triclinic KLi4NbO5 (P-1) was studied in DFT-r2SCAN, where its effective mass of holes at 3° to the a-axis equals 1.3 m0 and its hole effective mass at 15° from the normal to the ac plane equals 19 m0.
Within DFT-r2SCAN, tetragonal ordered Sc0.5In0.25Al0.25N (P4mm) is found to have a lowest zone-centre optic mode frequency (negative when imaginary) of -160.0 cm^-1.
Samarium on the lead site in cubic Pb2SmAl3O8 (Pn-3m) was studied in r2SCAN with HSE06 band edges (remark: further charges may be stable; The perfect crystal gains by a distortion that a defect or a carrier set off in another calculation, so it is probably unstable at 0 K, and these numbers are for the undistorted form; 4f levels left out), where its ε(+1/0) − Ev equals 3.47 eV and its Ec − ε(+1/0) equals 0.60 eV.
Diffusion of interstitial nickel in diamond-cubic C (Fd-3m) (q = 0) was studied in DFT-HSE06, where its migration barrier for 3D diffusion equals 0.49 eV.
Within r2SCAN with HSE06 band edges, an oxygen substitutional on antimony in half-Heusler DyPtSb (remark: 4f levels left out) is found to have an ε(0/-1) − Ev of 0.24 eV and an Ec − ε(0/-1) of 0.53 eV.
tetragonal Hf2LiIn (P4/mmm) was studied in DFT-r2SCAN, where its ρ(300 K) equals 31 μΩ·cm.
monoclinic PtGeSeS2 (C2/m) was studied in HSE06 + spin-orbit coupling, where its undoped electrical conductivity over relaxation time along the best-conducting direction at 900 K equals 0.00011 ×10¹⁸ per Ω m s, its electrical conductivity divided by relaxation time (undoped, second-best conducting axis, 900 K) equals 0.00010 ×10¹⁸ per Ω m s and its undoped σ/τ along the least conducting axis at 900 K equals 6.7e-05 ×10¹⁸ per Ω m s.
A vacancy on the sulfur sublattice in 6H-ZnS (P63mc) (Wyckoff site 2b, x = 1/3, y = 2/3, z = 0.29) was studied in r2SCAN with HSE06 band edges, where its zero-phonon transition energy for hole capture by the q = +1 defect equals 2.04 eV, its reorganisation energy λ for hole capture by a centre of charge +1 equals 1.14 eV, its mean phonon energy ħω for hole capture at q = +1 equals 18 meV, its lower bound on the HR factor for hole capture at charge +1 equals 64.6, its classical energy barrier for hole capture by multiphonon emission at charge +1 equals 0.18 eV and its emission peak energy for radiative hole capture in charge state +1 equals 0.90 eV.